DFT results

At the PBEsol+DMFT level, the (100) surface of ScRhAu2 in I4/mmm (3.9 Å thin film) shows a γ of 4.024 mJ/(mol K²). In experiments on CoSi (P213), the Sommerfeld coefficient is 1.3 mJ/(mol K²). At the PBEsol+DMFT level, CoSi in Pnma shows a γ of 4.652 mJ/(mol K²). At the r2SCAN+rVV10 level, Ba3TaAs3O in Pnma shows a Cv(50 K) of 86.4 J/(mol K), a Cv(100 K) of 140.0 J/(mol K), a Cv(200 K) of 175.2 J/(mol K), a Cv(298 K) of 186.4 J/(mol K), a Cv(600 K) of 196.0 J/(mol K) and a Cv(1000 K) of 198.4 J/(mol K). According to PBEsol+DMFT, CoN in F-43m has a γ of 5.122 mJ/(mol K²). At the r2SCAN level, Sc4IrPd3 in P4/mmm shows a formation energy relative to the convex hull of 11 meV atom⁻¹, an E_coh of 5.41 eV/atom, a Fermi-level density of states of 0.56 per eV per atom, a band value of the electronic specific heat coefficient of 10.64 mJ/(mol K²), a crystal density of 8.19 g/cc and a ΔHf (incl. SOC) of -0.957 eV/atom. At the r2SCAN+rVV10 level, Ba3La4Te8 in C2/m shows a formation energy relative to the convex hull of 79 meV atom⁻¹, an E_coh of 4.80 eV/atom, a Fermi-level density of states of 0.36 per eV per atom, a band value of the electronic specific heat coefficient of 12.8 mJ/(mol K²), a crystal density of 5.54 g/cc and a ΔHf (incl. SOC) of -1.884 eV/atom. At the r2SCAN level, Ca2PdPt3Ge4 in P-4m2 shows a formation energy relative to the convex hull of 0.0 meV atom⁻¹, an E_coh of 4.90 eV/atom, a Fermi-level density of states of 0.43 per eV per atom, a band value of the electronic specific heat coefficient of 10.1 mJ/(mol K²), a crystal density of 9.40 g/cc and a ΔHf (incl. SOC) of -0.808 eV/atom. According to r2SCAN, NbCrB4 in P6/mmm has a formation energy relative to the convex hull of 0.0 meV atom⁻¹, an E_coh of 6.36 eV/atom, a Fermi-level density of states of 0.24 per eV per atom, a band value of the electronic specific heat coefficient of 3.42 mJ/(mol K²) and a crystal density of 6.04 g/cc. According to r2SCAN, La2Ni4InGe3 in P-4m2 has a formation energy relative to the convex hull of 13 meV atom⁻¹, an E_coh of 4.68 eV/atom, a Fermi-level density of states of 0.68 per eV per atom, a band value of the electronic specific heat coefficient of 16.0 mJ/(mol K²) and a crystal density of 7.87 g/cc. At the PBEsol+DMFT level, CrGa in Fd-3m (on the lattice of CrAl) shows a γ of 3.022 mJ/(mol K²). Measurements on MoNiP (ordered Fe2P (C22) type, P-62m) find a density of 8.26 g/cm³ (measured density). According to r2SCAN, MoNiP in Pnma has a formation energy relative to the convex hull of 33 meV atom⁻¹, an E_coh of 5.10 eV/atom, a Fermi-level density of states of 0.70 per eV per atom, a band value of the electronic specific heat coefficient of 4.98 mJ/(mol K²) and a crystal density of 8.46 g/cc. At the r2SCAN level, Hf6MnAs2 in P-62m shows a formation energy relative to the convex hull of 43 meV atom⁻¹, an E_coh of 5.86 eV/atom, a Fermi-level density of states of 0.46 per eV per atom, a band value of the electronic specific heat coefficient of 9.81 mJ/(mol K²), a crystal density of 12.39 g/cc and a ΔHf (incl. SOC) of -0.623 eV/atom. At the r2SCAN+rVV10 level, Th6PSe3S2 in C2/m shows a formation energy relative to the convex hull of 0.0 meV atom⁻¹, an E_coh of 6.54 eV/atom, a Fermi-level density of states of 0.59 per eV per atom, a band value of the electronic specific heat coefficient of 16.8 mJ/(mol K²), a crystal density of 9.58 g/cc and a ΔHf (incl. SOC) of -1.865 eV/atom. At the PBEsol+DMFT level, Sc3RuLi2 in P4/mmm shows a γ of 17.304 mJ/(mol K²). At the PBEsol+DMFT level, CaFe2Al3 in P4/mmm (+1.12% shear deformation between [110] and [001]) shows a γ of 64.56 mJ/(mol K²). At the PBEsol+DMFT level, Ta2Nb2Fe in I4/mmm shows a γ of 15.155 mJ/(mol K²). According to r2SCAN, TiSn3O8 in Immm has a Cv(50 K) of 24 J/(mol K), a Cv(100 K) of 80 J/(mol K), a Cv(200 K) of 170 J/(mol K), a Cv(298 K) of 222 J/(mol K), a Cv(600 K) of 275 J/(mol K) and a Cv(1000 K) of 290 J/(mol K). According to r2SCAN, Hf3NiPd3As4 in Pm has a formation energy relative to the convex hull of 18 meV atom⁻¹, an E_coh of 5.14 eV/atom, a Fermi-level density of states of 0.09 per eV per atom, a band value of the electronic specific heat coefficient of 2.3 mJ/(mol K²), a crystal density of 10.55 g/cc and a ΔHf (incl. SOC) of -0.815 eV/atom. At the PBEsol+DMFT level, CoNi4 in R-3m (uniaxial strain ε = +2.4% along [0001]) shows a γ of 86.35 mJ/(mol K²). According to r2SCAN, quasi-harmonic to first order, at constant pressure, with the electrons' part, if any, Zr2Ni2Cu5 in C2/m has a constant-pressure heat capacity Cp at room temperature computed with the r2SCAN functional of 218.7 J/(mol K). At the r2SCAN level, Sc3Zr2Cu3 in Immm shows a formation energy relative to the convex hull of 49 meV atom⁻¹, an E_coh of 4.55 eV/atom, a Fermi-level density of states of 0.82 per eV per atom, a band value of the electronic specific heat coefficient of 15.52 mJ/(mol K²) and a crystal density of 5.64 g/cc. At the r2SCAN level, SrYB12 in Fm-3m shows a formation energy relative to the convex hull of 2 meV atom⁻¹, an E_coh of 6.23 eV/atom, a Fermi-level density of states of 0.07 per eV per atom, a band value of the electronic specific heat coefficient of 2.2 mJ/(mol K²) and a crystal density of 3.60 g/cc. According to r2SCAN, MgAg5 in Amm2 has a formation energy relative to the convex hull of 28 meV atom⁻¹, an E_coh of 2.74 eV/atom, a Fermi-level density of states of 0.28 per eV per atom, a band value of the electronic specific heat coefficient of 3.96 mJ/(mol K²) and a crystal density of 8.92 g/cc. Measurements on InSe (phase not stated) find a standard entropy of 19.5 cal/(mol K) (298 K). At the r2SCAN+rVV10 level, epsilon-InSe shows a S_vib(50 K) of 14.4 J/(mol K), a S_vib(100 K) of 34.4 J/(mol K), a S_vib(200 K) of 63.2 J/(mol K), a S_vib(298 K) of 82.0 J/(mol K), a S_vib(600 K) of 116.0 J/(mol K) and a S_vib(1000 K) of 141.4 J/(mol K). When BaY2F8 (monoclinic, C2/m) is measured, the heat capacity is 230 J/(mol K). At the r2SCAN level, BaY2F8 in P4/mmm shows a Cv(50 K) of 44 J/(mol K), a Cv(100 K) of 120 J/(mol K), a Cv(200 K) of 209 J/(mol K), a Cv(298 K) of 241 J/(mol K), a Cv(600 K) of 265 J/(mol K) and a Cv(1000 K) of 271 J/(mol K). At the r2SCAN level, Ca2Zn2GeSi in P-6m2 shows a formation energy relative to the convex hull of 1 meV atom⁻¹, an E_coh of 3.19 eV/atom, a Fermi-level density of states of 0.12 per eV per atom, a band value of the electronic specific heat coefficient of 1.62 mJ/(mol K²) and a crystal density of 4.04 g/cc. At the r2SCAN level, TiSnGeO6 in P-31c shows a Cv(50 K) of 13.5 J/(mol K), a Cv(100 K) of 49.5 J/(mol K), a Cv(200 K) of 118.8 J/(mol K), a Cv(298 K) of 161.1 J/(mol K), a Cv(600 K) of 204.3 J/(mol K) and a Cv(1000 K) of 216.9 J/(mol K). At the r2SCAN+U level, Rb2CoO3 in Cmce shows a Cv(50 K) of 44.4 J/(mol K), a Cv(100 K) of 79.8 J/(mol K), a Cv(200 K) of 112.2 J/(mol K), a Cv(298 K) of 126.6 J/(mol K), a Cv(600 K) of 142.2 J/(mol K) and a Cv(1000 K) of 147.0 J/(mol K). According to r2SCAN, Y2FeSn2 in C2/m has a formation energy relative to the convex hull of 117 meV atom⁻¹, an E_coh of 4.45 eV/atom, a Fermi-level density of states of 0.54 per eV per atom, a band value of the electronic specific heat coefficient of 6.35 mJ/(mol K²), a crystal density of 6.47 g/cc and a ΔHf (incl. SOC) of -0.567 eV/atom. At the r2SCAN level, Ba2Ag6Zn3 in P-62m shows a formation energy relative to the convex hull of 90 meV atom⁻¹, an E_coh of 2.47 eV/atom, a Fermi-level density of states of 0.36 per eV per atom, a band value of the electronic specific heat coefficient of 9.2 mJ/(mol K²) and a crystal density of 7.24 g/cc. At the r2SCAN level, TiCo3Al2 in Cmmm shows a formation energy relative to the convex hull of 45 meV atom⁻¹, an E_coh of 4.88 eV/atom, a Fermi-level density of states of 0.27 per eV per atom, a band value of the electronic specific heat coefficient of 3.84 mJ/(mol K²) and a crystal density of 6.40 g/cc. In experiments on MoSi2 (I4/mmm), the Sommerfeld coefficient is 0.57 mJ/(mol K²) (low-temperature specific heat). According to r2SCAN+DMFT at 600 K with a fixed double counting, paramagnetic, alpha-MoSi2 in I4/mmm has a computed paramagnetic-phase band gap from dynamical mean-field theory of 0.0 eV, a DFT+DMFT mass enhancement factor of 1.06, a Sommerfeld coefficient γ per formula unit from DMFT of 0.5 mJ/(mol K²), a DMFT instantaneous local magnetic moment of 1.641 μB and a DMFT persistent local moment of 0.09 μB.